Simulation summary

## HfPdGe (P21/m), (001) surface, ending in Pd over Ge and Hf
DFT (r2SCAN) results
surface energy: 1.89 J/m2

## Y$_5$Ga$_3$ (No. 193)
DFT (r2SCAN) results
magnetic polarization J: 0.049 T
spin polarization ratio at the Fermi level: -1 %

## skutterudite Co$_2$Sn$_3$Se$_3$, (0001) facet, ISPIN = 1
DFT (r2SCAN) results
surface energy: 0.96 J/m2

## LaNi$_4$Zn (No. 65)
DFT (r2SCAN) results
bandwidth of hyperbolic dispersion: 0.00 eV
average imaginary part of the interband relative permittivity (800–2500 nm): 44

## Nb(110) [Im-3m] on a NdCuS$_2$(001) [P2$_1$/c] substrate
r²SCAN+rVV10 results
remark: this method failed a lab check: work of separation
work of separation (WoS): 2.25 J/m2

## Cu2Pt(NH3)2(CN)6 (P-3m1)
r²SCAN+rVV10 results
heat of formation: 0.09 eV atom⁻¹

## CdSnGeAsP (No. 1)
HSE06 + spin-orbit coupling results
undoped Seebeck coefficient at 300 K: -56 μV/K
undoped Seebeck coefficient at 600 K: -58 μV/K
undoped Seebeck coefficient at 900 K: -48 μV/K

## La2RuRh3Sb4 (P-4m2)
DFT (r2SCAN) results
La 5d partial density of states at the Fermi level per eV per La atom: 0.77
La 4f partial density of states at the Fermi level per eV per La atom: 0.11
Ru 4d partial density of states at the Fermi level per eV per Ru atom: 1.00
Rh 4d partial density of states at the Fermi level per eV per Rh atom: 0.48
Sb 5s partial density of states at the Fermi level per eV per Sb atom: 0.058
Sb 5p partial density of states at the Fermi level per eV per Sb atom: 0.29

## HgCd$_3$Te$_4$ (No. 215), Te-on-Cd antisite
r²SCAN+rVV10 with HSE06 band edges results
remark: further charges may be stable
zero-phonon line for electron capture in charge state +1: 0.74 eV
relaxation energy E$_{rel}$ (electron capture, initial charge +1): 0.44 eV
mean phonon energy ħω for electron capture at q = +1: 13 meV
lower bound on the electron–phonon coupling strength (Huang–Rhys S) for electron capture at defect charge +1: 34.2
classical barrier for nonradiative electron capture in the +1 charge state: 0.05 eV

## BaHgGa$_2$Cl$_8$ (No. 148)
hybrid DFT (HSE06) results
computed E$_g$^dir: 3.56 eV
computed band gap with SOC: 3.42 eV
computed min. direct gap (incl. SOC): 3.58 eV

## La2MoWN6 (Pm)
BEEF-vdW results
remark: doubtful: this method may have relaxed the cell to another structure than the given one
hole effective mass (harmonic mean over directions): 0.936 mₑ

## Pt2TlSn (Pmmn)
DFT (r2SCAN) results
thallium electric field gradient (V$_{zz}$): 21.9 ×10²¹ V/m²
EFG asymmetry parameter η at the Tl site: 0.40
tin electric field gradient (V$_{zz}$): 8.69 ×10²¹ V/m²
EFG asymmetry parameter η at the Sn site: 0.19